Calculated properties

According to DFT (r2SCAN), HfZr2CN2 (space group I4/mmm, No. 139) has a cell volume of 146.6 Å³, a number of atoms in the cell of 12 and a volume per atom of 12.22 Å³.

At the PET-OMat-S (machine-learned potential) level, Ni2Si (space group P4/nmm) shows a cell volume of 68.97 Å³ and a number of formula units Z of 2.

According to DFT (r2SCAN), ThFe4B (space group P6/mmm, No. 191) has a cell volume of 165.7 Å³ and a number of formula units Z of 2.

According to DFT (PBEsol), ZrTi3B4 (space group Pmm2, No. 25) has a cell volume of 89.01 Å³, a number of formula units Z of 1 and a volume per atom of 11.13 Å³.

At the DFT (PBEsol) level, Au4GeSiSb4 (space group Amm2, No. 38) shows a cell volume of 459.8 Å³ and a number of formula units Z of 2.

At the DFT (r2SCAN) level, Ti2ON (space group R-3m, No. 166) shows a cell volume (hexagonal axes) of 116.2 Å³ and a number of atoms in the cell of 12.

According to rigid-ion Morse (force field), TiGeO4 (space group I41md, No. 109) has a cell volume of 238.2 Å³ and a number of formula units Z of 4.

At the PET-OMAD-S (machine-learned potential) level, In3Ga2BN6 (space group P3m1, No. 156) shows a cell volume (Z = 1) of 150.4 Å³ and a volume per atom of 12.53 Å³.

At the DFT-LDA level, 1T-TiSe2 (space group P-3m1) shows a cell volume of 59.24 Å³ and a number of atoms in the cell of 3.

At the DFT (r2SCAN) level, TiO2(H) shows a cell volume of 307.7 Å³ and a number of formula units Z of 8.

According to DFT-LDA, face-centered cubic Ag has a cell volume of 64.17 Å³ and a number of atoms in the cell of 4.

At the MS2 level, Ru2Ni (space group P-3m1, No. 164) shows a cell volume (Z = 1) of 37.77 Å³.